1. MoW3O12 (No. 123): PET-MAD-S 1.6 (machine-learned potential) cell volume V 218.5 Å³, number of formula units Z 1
2. ordered In0.8Al0.2P0.4Sb0.6 (No. 160): DFT (LDA) unit cell volume (hexagonal axes, 30 atoms) 868.9 Å³, volume per atom 28.96 Å³
3. PbCo3MnGe3 (No. 146): MACE-MPA-0 (machine-learned potential) cell volume V (hexagonal axes) 347.6 Å³, number of formula units Z 3
4. ordered GaMo0.5W0.5O4F (No. 115): DFT-PBEsol unit cell volume (14 atoms) 183.9 Å³
5. Pb2Na3Cl7 (No. 8): r2SCAN+rVV10 unit cell volume (Z = 2) 590.4 Å³
6. TiTe2 (No. 166): r2SCAN+D3(BJ) unit-cell volume (hexagonal axes) 251.8 Å³, number of formula units Z 3
7. Sr6S5Se (No. 12): r2SCAN+rVV10 unit cell volume (24 atoms) 665.7 Å³
8. Ni2LaSi2 (No. 69): DFT-PBE conventional cell volume 331.1 Å³, number of formula units Z 4
9. Ti5C2N3 (No. 166): DFT-r2SCAN volume of the conventional unit cell (hexagonal axes) 293.3 Å³, number of atoms in the cell 30, volume per atom 9.775 Å³
10. ordered Mg0.5Zn0.5Cl2 (No. 10): rVV10 cell volume V (6 atoms) 131.6 Å³, volume per atom 21.93 Å³
11. TaRe2C2 (P63/mmc): DFT-r2SCAN cell volume (Z = 2) 114.8 Å³, volume per atom 11.48 Å³
12. CdCuNaS2 (No. 156): DFT-PBEsol unit cell volume (Z = 1) 98.37 Å³